Calculated properties

Al4Au3MgCa2 (space group #115)
functional: DFT-r2SCAN
shear modulus of elasticity: 23.9 GPa
elastic modulus: 64.9 GPa
Poisson ratio: 0.36
density ρ: 6.50 g cm⁻³
bulk modulus B: 76.6 GPa
universal anisotropy index A^U: 0.97

Ir6MnMo (space group #187)
functional: DFT-r2SCAN
shear modulus of elasticity: 172 GPa
elastic modulus: 439 GPa

Y2MgGa2 (space group P4/mbm)
functional: DFT-PBEsol
shear modulus of elasticity: 41 GPa
elastic modulus: 102 GPa

CCl2F2 (dichlorodifluoromethane) (space group #43)
functional: r2SCAN+rVV10
shear modulus of elasticity: 3 GPa
elastic modulus: 9 GPa

Cr6Ti6Ge3SiSb2 (space group #174)
functional: DFT-PBEsol
shear modulus of elasticity: 70 GPa
elastic modulus: 183 GPa

Hf3Ca2O8 (space group #12)
functional: DFT-r2SCAN
shear modulus of elasticity: 55 GPa
elastic modulus: 144 GPa

Sn2CuBa (space group #63)
functional: r2SCAN+rVV10
shear modulus of elasticity: 32 GPa
elastic modulus: 80 GPa

ScY4Sb5 (space group #87)
functional: r2SCAN+rVV10
shear modulus of elasticity: 40.5 GPa
elastic modulus: 101 GPa
Poisson ratio: 0.25
density ρ: 5.84 g cm⁻³
bulk modulus B: 66.5 GPa
universal anisotropy index A^U: 1.1

V3RbO8 (space group #11)
functional: DFT-r2SCAN
shear modulus of elasticity: 17.0 GPa
elastic modulus: 43.4 GPa
Poisson ratio: 0.27
density ρ: 3.66 g cm⁻³
bulk modulus B: 28.1 GPa
universal anisotropy index A^U: 6.3

SrMg2O3 (space group Immm)
functional: DFT-r2SCAN
shear modulus of elasticity: 76.1 GPa
elastic modulus: 189 GPa
Poisson ratio: 0.24
density ρ: 4.18 g cm⁻³
bulk modulus B: 122 GPa
universal anisotropy index A^U: 0.78

Sn3Zr9C8 (space group #166)
functional: DFT-r2SCAN
shear modulus of elasticity: 115 GPa
elastic modulus: 283 GPa

Pt7Sc4Si2 (space group #55)
functional: DFT-r2SCAN
shear modulus of elasticity: 75 GPa
elastic modulus: 197 GPa

CaGa4S7 (space group Pmn21)
functional: DFT-r2SCAN
shear modulus of elasticity: 17.4 GPa
elastic modulus: 41.6 GPa
Poisson ratio: 0.20
density ρ: 3.15 g cm⁻³
bulk modulus B: 22.9 GPa
universal anisotropy index A^U: 0.45

Sn2RhHf6 (space group #189)
functional: DFT-r2SCAN
shear modulus of elasticity: 66.6 GPa
elastic modulus: 171 GPa
Poisson ratio: 0.28
density ρ: 12.4 g cm⁻³
bulk modulus B: 130 GPa
universal anisotropy index A^U: 0.35

IrNiBiO6 (space group #102)
functional: r2SCAN+U
shear modulus of elasticity: 78.0 GPa
elastic modulus: 203 GPa
Poisson ratio: 0.30
density ρ: 8.80 g cm⁻³
bulk modulus B: 167 GPa
universal anisotropy index A^U: 2.1

InAu2AgTe4 (space group #121)
functional: r2SCAN+rVV10
shear modulus of elasticity: 7.4 GPa
elastic modulus: 21.2 GPa
Poisson ratio: 0.44
density ρ: 7.49 g cm⁻³
bulk modulus B: 55.0 GPa
universal anisotropy index A^U: 2.5